* Ca₂TaWN₅ in Cmc2₁: r²SCAN total-energy difference E(nonpolar reference) − E(polar) 335 meV/atom